compound	space group	method	result
double perovskite Ca₂MgWO₆	-	r2SCAN meta-GGA	energy above hull 0.0 meV/atom; cohesive energy 6.10 eV/atom; density 5.52 g/cm³; formation energy with spin-orbit coupling -3.008 eV/atom
C16H12Ag2N8	P-1	r2SCAN+rVV10	energy above hull 315 meV/atom; cohesive energy 5.01 eV/atom; density 2.09 g/cm³
TlPu3F10	C2/m	r2SCAN meta-GGA	energy above hull 58 meV/atom; cohesive energy 5.28 eV/atom; density 8.38 g/cm³; formation energy with spin-orbit coupling -3.768 eV/atom
Rb₃Ba₂UO₆	C2/m, No. 12	r2SCAN+U	energy above hull 0.0 meV/atom; density 5.85 g/cm³
Fr₂PbO₃	Cmcm, No. 63	r2SCAN meta-GGA	energy above hull 0.0 meV/atom; density 8.17 g/cm³; formation energy with spin-orbit coupling -1.257 eV/atom
ordered Cs₀.₅Rb₀.₅Br	P4/mmm, No. 123	r2SCAN+rVV10	energy above hull 36 meV/atom; cohesive energy 3.13 eV/atom; density 3.57 g/cm³
TlCuSbBr6	C2	r2SCAN+U+rVV10	energy above hull 60 meV/atom; density 4.90 g/cm³; formation energy with spin-orbit coupling -0.586 eV/atom
MgZnPtO₄	Imma, No. 74	r2SCAN meta-GGA	energy above hull 0.0 meV/atom; cohesive energy 4.54 eV/atom; density 7.53 g/cm³; formation energy with spin-orbit coupling -1.659 eV/atom
Na₃LaNp₂Te₆	C2/m, No. 12	r2SCAN+rVV10	energy above hull 0.0 meV/atom; cohesive energy 4.15 eV/atom; density 6.04 g/cm³
Ni(BrO₄)₂·6H₂O	P3̄, No. 147	r2SCAN+rVV10	energy above hull 128 meV/atom; cohesive energy 3.26 eV/atom; density 2.91 g/cm³
KZn(BH4)Cl2	P21/m	r2SCAN meta-GGA	energy above hull 25 meV/atom; cohesive energy 3.05 eV/atom; density 2.03 g/cm³
BaMgS₂	P2₁/c, No. 14	r2SCAN+rVV10	energy above hull 49 meV/atom; cohesive energy 4.57 eV/atom; density 3.70 g/cm³
C6H4Ag2N2O5	P21/c	r2SCAN+rVV10	energy above hull 235 meV/atom; cohesive energy 4.98 eV/atom; density 3.46 g/cm³
RaPd(SeO₃)₂	C2/c, No. 15	r2SCAN meta-GGA	energy above hull 2 meV/atom; cohesive energy 4.13 eV/atom; density 5.42 g/cm³; formation energy with spin-orbit coupling -1.365 eV/atom
ZnIn₂Cl₂F₂	C2/m, No. 12	r2SCAN+rVV10	energy above hull 16 meV/atom; cohesive energy 3.31 eV/atom; density 4.58 g/cm³
K₂CeSe₃	C2/m, No. 12	r2SCAN+rVV10	energy above hull 0.0 meV/atom; cohesive energy 4.12 eV/atom; density 4.07 g/cm³